{"compound": "cubic perovskite sodium metaniobate", "method": "DFT (PBEsol)", "volume of the unit cell [Å³]": 60.99, "number of atoms in the cell": 5}
{"compound": "KCu7Ga8O16", "space_group": "C2/m", "method": "r2SCAN meta-GGA", "conventional cell volume (64 atoms) [Å³]": 719.4, "volume per atom [Å³]": 11.24}
{"compound": "Sb4O7", "space_group": "P-1", "method": "r²SCAN+D3(BJ)-ATM", "unit cell volume [Å³]": 320.7, "number of formula units Z": 2}
{"compound": "TiCo4Ge3", "space_group": "I4/mmm", "method": "AM05", "volume of the conventional unit cell [Å³]": 189.6, "number of formula units Z": 2, "volume per atom [Å³]": 11.85}
{"compound": "Magnéli phase V5O9", "method": "r2SCAN meta-GGA", "unit cell volume [Å³]": 279.2, "number of formula units Z": 2, "volume per atom [Å³]": 9.970}
{"compound": "Ru4Zn2Si3", "space_group": "I4/mmm", "method": "r2SCAN meta-GGA", "cell volume (18 atoms) [Å³]": 229.3}
{"compound": "rutile plumbic oxide", "method": "WC", "unit cell volume [Å³]": 88.75, "number of atoms in the cell": 6}
{"compound": "Sr6Y2Al4O15", "space_group": "C2", "method": "r²SCANh", "volume of the unit cell (Z = 2) [Å³]": 771.1}
{"compound": "CuIn4GaS8", "space_group": "F-43m", "method": "DFT-LDA", "cell volume V [Å³]": 1146, "number of atoms in the cell": 56}
{"compound": "Si11As4", "space_group": "C2/m", "method": "r2SCAN meta-GGA", "cell volume V (60 atoms) [Å³]": 1314, "volume per atom [Å³]": 21.90}
{"compound": "VNiGe2Si2", "space_group": "F222", "method": "SevenNet-0 (machine-learned potential)", "volume of the unit cell (Z = 4) [Å³]": 329.5, "volume per atom [Å³]": 13.73}
{"compound": "PbMgSeTe", "space_group": "P3m1", "method": "r²SCAN+rVV10", "unit cell volume (4 atoms) [Å³]": 144.9}
{"compound": "LiLuC", "space_group": "F-43m", "method": "r²SCAN+D4", "unit cell volume [Å³]": 166.2, "number of formula units Z": 4}
{"compound": "HfTiPdCu", "space_group": "P4mm", "method": "DFT (PBEsol)", "cell volume (Z = 1) [Å³]": 62.99}
{"compound": "BaSrCa2Zn2N4", "space_group": "Amm2", "method": "HSE06 hybrid DFT", "unit-cell volume [Å³]": 374.7, "number of atoms in the cell": 20}
{"compound": "Ag5NI2", "space_group": "R-3m", "method": "DFT (PBEsol)", "unit cell volume (hexagonal axes) [Å³]": 516.0, "number of formula units Z": 3}
{"compound": "TlInSe", "space_group": "C2/m", "method": "PET-OMat-S (machine-learned potential)", "volume of the conventional unit cell (Z = 4) [Å³]": 380.4}
{"compound": "Ba3GeO", "space_group": "I4/mcm", "method": "r²SCAN+rVV10", "volume of the conventional unit cell (Z = 4) [Å³]": 608.4}
{"compound": "Na5Ca2Al(PO4)4", "space_group": "Cc", "method": "r2SCAN meta-GGA", "volume of the conventional unit cell [Å³]": 1401, "number of formula units Z": 4}
{"compound": "CuAlO2", "space_group": "Pna21", "method": "HSE06 hybrid DFT", "unit cell volume [Å³]": 177.8, "number of atoms in the cell": 16}
{"compound": "(CSF4)(C2F4)5", "space_group": "P1", "method": "rev-vdW-DF2", "cell volume (Z = 1) [Å³]": 488.5}
{"compound": "Li4NbSe2Br3", "space_group": "P-6m2", "method": "HSE06+D3", "volume of the unit cell [Å³]": 175.0, "number of formula units Z": 1}
{"compound": "BaVF6", "space_group": "R-3m", "method": "r2SCAN meta-GGA", "volume of the unit cell (hexagonal axes, Z = 3) [Å³]": 337.2}
{"compound": "tungstia (WO3)", "space_group": "P21/c", "method": "r2SCAN meta-GGA", "unit cell volume (Z = 4) [Å³]": 212.3}
{"compound": "AlSbSiS", "space_group": "P3m1", "method": "r²SCAN+D3(BJ)", "volume of the unit cell [Å³]": 101.6, "number of atoms in the cell": 4}
{"compound": "mercury(II) sulfide (HgS)", "space_group": "R3m", "method": "r2SCAN meta-GGA", "unit cell volume (hexagonal axes) [Å³]": 942.7, "number of atoms in the cell": 36}
{"compound": "ScGa3C3", "space_group": "P63/mmc", "method": "DFT (PBE)", "cell volume (14 atoms) [Å³]": 172.6, "volume per atom [Å³]": 12.33}
{"compound": "HfPdCuSi2", "space_group": "I-4m2", "method": "r²SCAN+SOC", "volume of the unit cell (Z = 2) [Å³]": 147.8}
{"compound": "TaVO4", "space_group": "Cmmm", "method": "revPBE", "unit cell volume (Z = 2) [Å³]": 137.2}
{"compound": "lithium calcium orthosilicate (Li2CaSiO4)", "space_group": "Cm", "method": "DFT (PBEsol)", "conventional cell volume (Z = 6) [Å³]": 505.0}
{"compound": "CaLaMg4Ir2", "space_group": "Amm2", "method": "r2SCAN meta-GGA", "volume of the unit cell [Å³]": 361.0, "number of atoms in the cell": 16, "volume per atom [Å³]": 22.56}
{"compound": "Ca3PSb", "space_group": "Pmm2", "method": "r²SCAN+D3(BJ)", "cell volume V (5 atoms) [Å³]": 170.6}